Computed values

* HfNi₂Ga [Immm, orthorhombic]: HISS cell volume V 108.9 Å³, number of atoms in the cell 8
* YSc₂GaN₄ [P2/m, monoclinic]: PET-MAD-S 1.6+D3(BJ) (machine-learned potential) cell volume V 93.54 Å³, number of formula units Z 1, volume per atom 11.69 Å³
* TiNbO₄ [Cm, monoclinic]: PBE cell volume V 311.0 Å³, number of formula units Z 4
* 2H-copper scandium oxide [P6₃/mmc, hexagonal]: MACE-MPA-0 (machine-learned potential) cell volume V 104.5 Å³, number of atoms in the cell 8, volume per atom 13.06 Å³
* hexagonal zinc metatitanate: rigid-ion Morse (force field) cell volume V (hexagonal axes) 310.7 Å³, number of atoms in the cell 30
* Mg3HgS4 [Cmmm]: PBEsol cell volume V 293.3 Å³, number of atoms in the cell 16, volume per atom 18.33 Å³
* Ba₂CuScO₄ [P4/mmm, tetragonal]: r2SCAN cell volume V 135.8 Å³, number of atoms in the cell 8, volume per atom 16.98 Å³
* NbMnAuSnSi [Pm, monoclinic]: r2SCAN cell volume V (20 atoms) 354.2 Å³, volume per atom 17.71 Å³
* NbMo₂Ru [Ama2, orthorhombic]: PBEsol cell volume V 247.9 Å³, number of formula units Z 4, volume per atom 15.49 Å³
* ordered KBa₀.₅Sr₀.₅Sb [P6̄m2, hexagonal]: r2SCAN+rVV10 cell volume V (6 atoms) 218.8 Å³
* LiYSSe [R3m, rhombohedral]: WC cell volume V (hexagonal axes, Z = 3) 251.4 Å³
* Rh5Sn [R32]: vdW-DF3-opt2 cell volume V (hexagonal axes) 264.8 Å³, number of atoms in the cell 18, volume per atom 14.71 Å³